{"formula": "Ti4Ta9V5Ge6C12", "sg": "Cm", "xc": "r2SCAN", "conventional cell volume [Å³]": 885.6, "number of atoms in the cell": 72}
{"formula": "Pb3SnTe4", "sg": "C2/m", "xc": "HSE06", "conventional cell volume [Å³]": 543.0, "number of formula units Z": 2}
{"formula": "TaW2", "sg": "P6_3/mmc", "xc": "LDA", "conventional cell volume (12 atoms) [Å³]": 201.0}
{"formula": "Na4Y2ScInS8", "sg": "C2/m", "xc": "MACE-MPA-0 (machine-learned potential)", "conventional cell volume [Å³]": 709.6, "number of formula units Z": 2}
{"formula": "C4H6O2", "sg": "P2_1/c", "xc": "r²SCAN+D4", "remark": "doubtful: the cell isn't fully relaxed", "conventional cell volume (96 atoms) [Å³]": 809.6}
{"formula": "PtCd3Se3Te", "sg": "P4/mmm", "xc": "r2SCAN", "conventional cell volume [Å³]": 182.0, "number of atoms in the cell": 8, "volume per atom [Å³]": 22.75}
{"formula": "nickelskutterudite (NiAs3)", "sg": "Im-3", "xc": "SevenNet-l3i5 (machine-learned potential)", "conventional cell volume (32 atoms) [Å³]": 588.6}
{"formula": "Ta2GaN", "sg": "P6_3/mmc", "xc": "r2SCAN", "conventional cell volume (Z = 2) [Å³]": 109.0}
{"formula": "Sc2Ni2B3C2", "sg": "I4/mmm", "xc": "r2SCAN", "conventional cell volume (18 atoms) [Å³]": 188.8, "volume per atom [Å³]": 10.49}
{"formula": "Y2ZrGeSe6", "sg": "R-3m", "xc": "r²SCAN+rVV10", "conventional cell volume (hexagonal axes) [Å³]": 791.1, "number of atoms in the cell": 30}
{"formula": "InSeF", "sg": "P63mc", "xc": "r2SCAN", "conventional cell volume [Å³]": 113.9, "number of atoms in the cell": 6}
{"formula": "MnZnPd2", "sg": "Pmmm", "xc": "PET-OMat-S (machine-learned potential)", "conventional cell volume (4 atoms) [Å³]": 59.08, "volume per atom [Å³]": 14.77}
{"formula": "C36 TiCr2", "xc": "r2SCAN", "conventional cell volume [Å³]": 317.8, "number of formula units Z": 8}
{"formula": "Cs3GaS3", "sg": "C2/m", "xc": "r2SCAN", "conventional cell volume [Å³]": 995.1, "number of atoms in the cell": 28}
{"formula": "PbCd2SeTe2", "sg": "Cm", "xc": "r2SCAN", "conventional cell volume (Z = 4) [Å³]": 851.3}
{"formula": "cubic perovskite RbNiF3", "xc": "RPBE", "conventional cell volume [Å³]": 73.61, "number of formula units Z": 1}
{"formula": "InAl5P6", "sg": "C222", "xc": "PET-OMat-S+D3(BJ) (machine-learned potential)", "conventional cell volume (Z = 2) [Å³]": 504.5}
{"formula": "HfAu5", "sg": "Cmmm", "xc": "PET-OMat-S (machine-learned potential)", "conventional cell volume [Å³]": 220.7, "number of atoms in the cell": 12}
{"formula": "CuAlI4", "sg": "I-4", "xc": "r2SCAN", "conventional cell volume [Å³]": 454.2, "number of formula units Z": 2}
{"formula": "CdHgSTe", "sg": "Pm", "xc": "PBEsol", "conventional cell volume (8 atoms) [Å³]": 235.7}
{"formula": "Ti5In2As", "sg": "Fmmm", "xc": "PBEsol", "conventional cell volume (32 atoms) [Å³]": 537.3, "volume per atom [Å³]": 16.79}
{"formula": "Au5Sn", "sg": "C2", "xc": "r2SCAN", "conventional cell volume [Å³]": 220.7, "number of formula units Z": 2}
{"formula": "RbMoPO5Cl", "sg": "P4/nmm", "xc": "r2SCAN", "conventional cell volume [Å³]": 315.7, "number of formula units Z": 2}
{"formula": "PbSrHf2O6", "sg": "P4/mmm", "xc": "PBE", "conventional cell volume [Å³]": 142.4, "number of atoms in the cell": 10, "volume per atom [Å³]": 14.24}